Computed values

LaTiPO (space group No. 129) by DFT (r2SCAN) → principal component of the electric field gradient at the lanthanum site 3.09 ×10²¹ V/m², (V$_{xx}$ − V$_{yy}$)/V$_{zz}$ at the La site 0.00, abs(C$_Q$) for La 15.4 MHz, max. NQR freq. (La) 3.30 MHz, principal component of the electric field gradient at the titanium site 5.91 ×10²¹ V/m², (V$_{xx}$ − V$_{yy}$)/V$_{zz}$ at the Ti site 0.00
Bi$_2$(SeO$_3$)$_3$ (space group No. 14), electron carriers by hybrid DFT (HSE06) → thermoelectric power (TEP) at 300 K with doping of 1e+18 per cubic centimetre -626 μV K⁻¹, thermoelectric power (TEP) at 300 K with doping of 1e+19 per cubic centimetre -428 μV K⁻¹, thermoelectric power (TEP) at 300 K with doping of 1e+20 per cubic centimetre -232 μV K⁻¹
Cd$_2$AuGaTe$_4$ (space group No. 121), temperature: 300 by r2SCAN+rVV10 → largest principal value of the r2SCAN BTE lattice thermal conductivity tensor at 300 K 0.61 W m-1 K-1, lattice contribution to the thermal conductivity at 300 K (directional average, single isotope per element, r2SCAN + BTE) 0.60 W m-1 K-1, τ$_{4ph}$⁻¹/τ$_{tot}$⁻¹ for heat-carrying modes (r2SCAN-BTE, T = 300 K) 37.3 %, phonon MFP at 50% of cumulative κ$_L$ at 300 K from the Boltzmann transport equation with r2SCAN 8.4 nm, a-axis lattice thermal conductivity at 300 K (r2SCAN, phonon BTE) 0.61 W m-1 K-1, lattice thermal conductivity along the b axis at 300 K (BTE, r2SCAN) 0.61 W m-1 K-1
SrLaNiO$_4$ (space group No. 107) by r2SCAN+U → nickel site moment 1.19 μB
SnS$_2$ (space group No. 227) by DFT (r2SCAN) → average partial charge on tin by Bader partitioning 1.69 e, average partial charge on sulfur by Bader partitioning -0.85 e
CuGa$_5$O$_8$ (space group No. 216), N substituting for O ($\mathrm{N_{O}}$) (next to 4 Ga), 1 of 16 replaced by r2SCAN+D4 → density of electronic states g(E) within roughly 0.4 eV on either side of the Fermi level 0.157 states/eV per atom, spin polarisation near the Fermi level -89.93 %, net spin magnetic moment per cell 1 μB, maximum local spin moment 0.420 μB
LaIrO4 (space group P21/c) by r2SCANh → atomic volume 13.2 Å^3/atom
NaCa$_2$ReO$_6$ (space group No. 14) by DFT (r2SCAN) → E$_f$ -2.52 eV atom⁻¹
Tl$_2$ThTe$_3$ (space group No. 62) by r2SCAN+rVV10 → K$_0$ 26 GPa
LiCuInAlSe4 (space group I-4) by DFT (PBEsol) (remark: doubtful) → ε$_∞$ (isotropic average) 7.595, direction-averaged n(0) 2.756
IrP$_3$O$_9$ (space group No. 9) by DFT (r2SCAN) → E above hull 16 meV atom⁻¹, atomisation energy per atom 5.22 eV atom⁻¹, crystal density 4.44 g/cm³, formation energy E$_f$ calculated with spin–orbit coupling (SOC) -1.933 eV atom⁻¹
C$_6$H$_{15}$NO$_8$ (space group No. 4) by r2SCAN+rVV10 → principal component of the electric field gradient at the nitrogen site 2.20 ×10²¹ V/m², (V$_{xx}$ − V$_{yy}$)/V$_{zz}$ at the N site 0.54, abs(C$_Q$) for N 1.09 MHz, max. NQR freq. (N) 0.963 MHz
Ti$_2$Rh (space group No. 139) by DFT (r2SCAN) → CIE 1976 lightness 84, CIELAB a* (+ red, − green) -4, colour coordinate b* 7, C* value in CIELAB color space 8
Fe$_2$TiO$_5$ (space group No. 1) by r2SCAN+U → average partial charge on iron by Bader partitioning 1.93 e, average partial charge on titanium by Bader partitioning 2.38 e, average partial charge on oxygen by Bader partitioning -1.25 e
Ni$_3$Ge$_4$ (space group No. 12) by DFT (r2SCAN) → NN Ni–Ge separation 2.34 angstrom
glassy (SiO₂)₀.₇₆₂(CaO)₀.₁₈(Y₂O₃)₀.₀₅₈ by r2SCAN+rVV10 (remark: a learned potential made the glass) → c$_v$ (harmonic, 100 K) 0.260 J/(g K), c$_v$ (harmonic, 150 K) 0.400 J/(g K), c$_v$ (harmonic, 200 K) 0.512 J/(g K), c$_v$ (harmonic, 250 K) 0.602 J/(g K), c$_v$ (harmonic, 300 K) 0.677 J/(g K), c$_v$ (harmonic, 400 K) 0.787 J/(g K)